{"formula": "Ti3O4", "sg": "I4/mmm", "xc": "r²SCAN, harmonic", "upper bound over lower bound of the lowest forbidden phonon frequency range (DFT-r2SCAN, 1 if there is none)": 1.15, "r2SCAN zero-point vibrational energy [meV/atom]": 68.9, "S_vib(298 K, r2SCAN) [J/(mol K)]": 114.8}
{"formula": "CsRb11(OCN)12", "sg": "#5", "xc": "r²SCAN, harmonic", "upper bound over lower bound of the lowest forbidden phonon frequency range (DFT-r2SCAN, 1 if there is none)": 2.79, "r2SCAN zero-point vibrational energy [meV/atom]": 87.3, "S_vib(298 K, r2SCAN) [J/(mol K)]": 1440}
{"formula": "Sc16PtCu32Ga15", "sg": "#229", "xc": "r²SCAN, harmonic", "upper bound over lower bound of the lowest forbidden phonon frequency range (DFT-r2SCAN, 1 if there is none)": 1.29, "r2SCAN zero-point vibrational energy [meV/atom]": 28.9, "S_vib(298 K, r2SCAN) [J/(mol K)]": 2285}
{"formula": "Co3Be2B", "sg": "#63", "xc": "r²SCAN, harmonic", "upper bound over lower bound of the lowest forbidden phonon frequency range (DFT-r2SCAN, 1 if there is none)": 1.37, "r2SCAN zero-point vibrational energy [meV/atom]": 68.9, "S_vib(298 K, r2SCAN) [J/(mol K)]": 105.0, "C_V per unit volume at 298 K (r²SCAN, harmonic) [MJ/(m³·K)]": 3.681}
{"formula": "pyrite-type CuSe2", "xc": "r²SCAN+rVV10, harmonic", "upper bound over lower bound of the lowest forbidden phonon frequency range (DFT-r2SCAN, 1 if there is none)": 1.53, "r2SCAN zero-point vibrational energy [meV/atom]": 25.0, "S_vib(298 K, r2SCAN) [J/(mol K)]": 115.5}
{"formula": "Zr3BiO", "sg": "#63", "xc": "r²SCAN, harmonic", "upper bound over lower bound of the lowest forbidden phonon frequency range (DFT-r2SCAN, 1 if there is none)": 1.45, "r2SCAN zero-point vibrational energy [meV/atom]": 31.6, "S_vib(298 K, r2SCAN) [J/(mol K)]": 173.5}
{"formula": "LaMnSbO6", "sg": "#149", "xc": "harmonic phonons (r²SCAN, with PBEsol+U's Born charges)", "upper bound over lower bound of the lowest forbidden phonon frequency range (DFT-r2SCAN, 1 if there is none)": 1.03, "r2SCAN zero-point vibrational energy [meV/atom]": 70.3, "S_vib(298 K, r2SCAN) [J/(mol K)]": 167.4, "harmonic vibrational heat capacity at 298 K calculated with r2SCAN [J/(mol K)]": 166.5}
{"formula": "FeNiPt", "sg": "#44", "xc": "r²SCAN, harmonic", "upper bound over lower bound of the lowest forbidden phonon frequency range (DFT-r2SCAN, 1 if there is none)": 1, "r2SCAN zero-point vibrational energy [meV/atom]": 31.0, "S_vib(298 K, r2SCAN) [J/(mol K)]": 98.7}
{"formula": "MnRu3", "sg": "#194", "xc": "r²SCAN, harmonic", "upper bound over lower bound of the lowest forbidden phonon frequency range (DFT-r2SCAN, 1 if there is none)": 1, "r2SCAN zero-point vibrational energy [meV/atom]": 34.6, "S_vib(298 K, r2SCAN) [J/(mol K)]": 117.2}
{"formula": "Mg3HgTe4", "sg": "P-43m", "xc": "r²SCAN+rVV10, harmonic", "upper bound over lower bound of the lowest forbidden phonon frequency range (DFT-r2SCAN, 1 if there is none)": 1.73, "r2SCAN zero-point vibrational energy [meV/atom]": 26.3, "S_vib(298 K, r2SCAN) [J/(mol K)]": 335.2}
{"formula": "Al2TeO6", "sg": "Pnma", "xc": "r²SCAN, harmonic", "upper bound over lower bound of the lowest forbidden phonon frequency range (DFT-r2SCAN, 1 if there is none)": 1, "r2SCAN zero-point vibrational energy [meV/atom]": 88.5, "S_vib(298 K, r2SCAN) [J/(mol K)]": 108.0}
{"formula": "AlB3C3", "sg": "#182", "xc": "r²SCAN, harmonic", "upper bound over lower bound of the lowest forbidden phonon frequency range (DFT-r2SCAN, 1 if there is none)": 1.01, "r2SCAN zero-point vibrational energy [meV/atom]": 129.3, "S_vib(298 K, r2SCAN) [J/(mol K)]": 60.9}
{"formula": "MgTi4N5", "sg": "#12", "xc": "r²SCAN, harmonic", "upper bound over lower bound of the lowest forbidden phonon frequency range (DFT-r2SCAN, 1 if there is none)": 1.08, "r2SCAN zero-point vibrational energy [meV/atom]": 75.2, "S_vib(298 K, r2SCAN) [J/(mol K)]": 143}
{"formula": "Si2Te", "sg": "#63", "xc": "r²SCAN+D4, harmonic", "upper bound over lower bound of the lowest forbidden phonon frequency range (DFT-r2SCAN, 1 if there is none)": 1, "r2SCAN zero-point vibrational energy [meV/atom]": 46.4, "S_vib(298 K, r2SCAN) [J/(mol K)]": 88.5}
{"formula": "MgSiO3", "sg": "#12", "experiment": "MgSiO3 (enstatite, Pbca): standard entropy = 16.2 cal/(mol K) (298 K)", "xc": "r²SCAN, harmonic", "upper bound over lower bound of the lowest forbidden phonon frequency range (DFT-r2SCAN, 1 if there is none)": 1.09, "r2SCAN zero-point vibrational energy [meV/atom]": 90.8, "S_vib(298 K, r2SCAN) [J/(mol K)]": 60.5}
{"formula": "NaAgZn4Sc2O8", "sg": "#166", "xc": "r²SCAN, harmonic", "upper bound over lower bound of the lowest forbidden phonon frequency range (DFT-r2SCAN, 1 if there is none)": 1, "r2SCAN zero-point vibrational energy [meV/atom]": 59.3, "S_vib(298 K, r2SCAN) [J/(mol K)]": 344}
{"formula": "Ba2SrAu2Al2O5", "sg": "#24", "case": "element: Au", "xc": "r²SCAN, harmonic", "upper bound over lower bound of the lowest forbidden phonon frequency range (DFT-r2SCAN, 1 if there is none)": 1.02, "r2SCAN zero-point vibrational energy [meV/atom]": 53.3, "S_vib(298 K, r2SCAN) [J/(mol K)]": 360, "r2SCAN Au-projected mean phonon frequency ⟨ω⟩ [cm^-1]": 53, "Au-sublattice mean force constant at the r2SCAN level [N/m]": 39, "one-dimensional root-mean-square displacement of gold at 0 K from r2SCAN [Å]": 0.0442}
{"formula": "Ba3Pt8Tl", "sg": "R3m", "case": "element: Tl", "xc": "r²SCAN, harmonic", "upper bound over lower bound of the lowest forbidden phonon frequency range (DFT-r2SCAN, 1 if there is none)": 1, "r2SCAN zero-point vibrational energy [meV/atom]": 18.0, "S_vib(298 K, r2SCAN) [J/(mol K)]": 553, "r2SCAN Tl-projected mean phonon frequency ⟨ω⟩ [cm^-1]": 58, "Tl-sublattice mean force constant at the r2SCAN level [N/m]": 48, "one-dimensional root-mean-square displacement of thallium at 0 K from r2SCAN [Å]": 0.0405}
{"formula": "WC-type VN", "experiment": "VN (Fm-3m): standard entropy = 37.3 J/(mol K) (298 K)", "xc": "r²SCAN, harmonic", "upper bound over lower bound of the lowest forbidden phonon frequency range (DFT-r2SCAN, 1 if there is none)": 1, "r2SCAN zero-point vibrational energy [meV/atom]": 88.9, "S_vib(298 K, r2SCAN) [J/(mol K)]": 21.0}
{"formula": "Pr7Ni8AlBi8", "sg": "#216", "xc": "r²SCAN, harmonic", "upper bound over lower bound of the lowest forbidden phonon frequency range (DFT-r2SCAN, 1 if there is none)": 1.27, "r2SCAN zero-point vibrational energy [meV/atom]": 21.8, "S_vib(298 K, r2SCAN) [J/(mol K)]": 1001}
{"formula": "WSi", "sg": "#129", "xc": "r²SCAN, harmonic", "upper bound over lower bound of the lowest forbidden phonon frequency range (DFT-r2SCAN, 1 if there is none)": 1.3, "r2SCAN zero-point vibrational energy [meV/atom]": 46.3, "S_vib(298 K, r2SCAN) [J/(mol K)]": 48.8}
{"formula": "K3BiTe3", "sg": "#198", "xc": "r²SCAN+rVV10, harmonic", "upper bound over lower bound of the lowest forbidden phonon frequency range (DFT-r2SCAN, 1 if there is none)": 1.19, "r2SCAN zero-point vibrational energy [meV/atom]": 16.7, "S_vib(298 K, r2SCAN) [J/(mol K)]": 345.8}
{"formula": "Ga2Se5", "sg": "#18", "xc": "r²SCAN+rVV10, harmonic", "upper bound over lower bound of the lowest forbidden phonon frequency range (DFT-r2SCAN, 1 if there is none)": 1.19, "r2SCAN zero-point vibrational energy [meV/atom]": 28.3, "S_vib(298 K, r2SCAN) [J/(mol K)]": 260.4}
{"formula": "GdScS3", "sg": "#62", "xc": "harmonic phonons (r²SCAN, with PBEsol's Born charges)", "upper bound over lower bound of the lowest forbidden phonon frequency range (DFT-r2SCAN, 1 if there is none)": 1, "r2SCAN zero-point vibrational energy [meV/atom]": 37.5, "S_vib(298 K, r2SCAN) [J/(mol K)]": 151.0, "harmonic vibrational heat capacity at 298 K calculated with r2SCAN [J/(mol K)]": 114.0}
{"formula": "Nb2Sn", "sg": "#139", "xc": "r²SCAN, harmonic", "upper bound over lower bound of the lowest forbidden phonon frequency range (DFT-r2SCAN, 1 if there is none)": 1, "r2SCAN zero-point vibrational energy [meV/atom]": 30.6, "S_vib(298 K, r2SCAN) [J/(mol K)]": 97.8}
{"formula": "Sr2TaO4", "sg": "#139", "xc": "r²SCAN+rVV10, harmonic", "upper bound over lower bound of the lowest forbidden phonon frequency range (DFT-r2SCAN, 1 if there is none)": 1.15, "r2SCAN zero-point vibrational energy [meV/atom]": 51.2, "S_vib(298 K, r2SCAN) [J/(mol K)]": 182.7}
{"formula": "Pb31SnSe32", "sg": "#221", "case": "element: Sn", "xc": "r²SCAN+rVV10, harmonic", "upper bound over lower bound of the lowest forbidden phonon frequency range (DFT-r2SCAN, 1 if there is none)": 1, "r2SCAN zero-point vibrational energy [meV/atom]": 15.3, "S_vib(298 K, r2SCAN) [J/(mol K)]": 3251, "r2SCAN Sn-projected mean phonon frequency ⟨ω⟩ [cm^-1]": 68, "Sn-sublattice mean force constant at the r2SCAN level [N/m]": 38, "one-dimensional root-mean-square displacement of tin at 0 K from r2SCAN [Å]": 0.0508}
{"formula": "RbVF6", "sg": "#148", "xc": "r²SCAN, harmonic", "upper bound over lower bound of the lowest forbidden phonon frequency range (DFT-r2SCAN, 1 if there is none)": 1.3, "r2SCAN zero-point vibrational energy [meV/atom]": 53.1, "S_vib(298 K, r2SCAN) [J/(mol K)]": 232.8}
{"formula": "SnPO3Cl3", "sg": "#2", "xc": "r²SCAN+rVV10, harmonic", "remark": "relaxed again to a c axis 7% shorter than its try's", "upper bound over lower bound of the lowest forbidden phonon frequency range (DFT-r2SCAN, 1 if there is none)": 1.04, "r2SCAN zero-point vibrational energy [meV/atom]": 67.3, "S_vib(298 K, r2SCAN) [J/(mol K)]": 196.8}
{"formula": "ordered Sc1.5Al0.5N", "sg": "#194", "xc": "r²SCAN, harmonic", "upper bound over lower bound of the lowest forbidden phonon frequency range (DFT-r2SCAN, 1 if there is none)": 1.06, "r2SCAN zero-point vibrational energy [meV/atom]": 60.1, "S_vib(298 K, r2SCAN) [J/(mol K)]": 57.3}
{"formula": "Ti3AlB4", "sg": "#187", "xc": "r²SCAN+rVV10, harmonic", "upper bound over lower bound of the lowest forbidden phonon frequency range (DFT-r2SCAN, 1 if there is none)": 1.29, "r2SCAN zero-point vibrational energy [meV/atom]": 89.4, "S_vib(298 K, r2SCAN) [J/(mol K)]": 102.4}
{"formula": "Gd5Au2Te", "sg": "I4/mcm", "xc": "r²SCAN, harmonic", "upper bound over lower bound of the lowest forbidden phonon frequency range (DFT-r2SCAN, 1 if there is none)": 1, "r2SCAN zero-point vibrational energy [meV/atom]": 14.7, "S_vib(298 K, r2SCAN) [J/(mol K)]": 406.4}